First-principles data

Crystal & Theory & Least Grüneisen parameter of a zone-centre line above 50 cm⁻¹ & Highest zone-centre line's Grüneisen parameter & Highest zone-centre line's slope with pressure [cm⁻¹ per GPa] & Highest vibration at Γ, without the longitudinal shift [cm⁻¹] & Highest Raman-active line's slope with pressure [cm⁻¹ per GPa] & Bulk modulus under hydrostatic pressure [GPa] \\
\hline
alpha-diplatinum silicide & r2SCAN & 1.95 & 2.46 & 3.63 & 333 & 1.56 & 225 \\